Simulation summary

When an Y-on-Ca substitution (next to 10 Ag and 8 Zn) in Ca2Ag5Zn5 (Pmmm) (1 in every 4 substituted) is calculated with MACE-MPA-0 (machine-learned potential), the substitution energy is 0.02 eV. We ran PET-OMat-S (machine-learned potential) on substitutional Si (12-fold site) in β-tungsten (1 in every 32 substituted) and found that its substitution energy is -0.47 eV. We ran r2SCAN+rVV10 on an Al-on-Zn substitution in Ti2Ir2Co2ZnGa (P-4m2) (1 in every 4 substituted) (remark: doubtful: it includes the strain energy of another functional's geometry) and found that its substitution energy is -1.42 eV. When a Bi-on-As substitution in BaHfAs2O8 (P-3) (1 in every 6 substituted) is calculated with r2SCAN (remark: doubtful), the substitution energy is 3.83 eV.